CeLu [R-3m] | DFT-r2SCAN | unit cell volume (hexagonal axes): 681.4 Å³ | number of atoms in the cell: 24